compound; symmetry; functional; reflectance (450 nm) [%]; reflectance (550 nm) [%]; reflectance (633 nm) [%]; reflectance (650 nm) [%]
S1 Sc2; P6_3/mmc; r2SCAN meta-GGA; 26; 39; 41; 41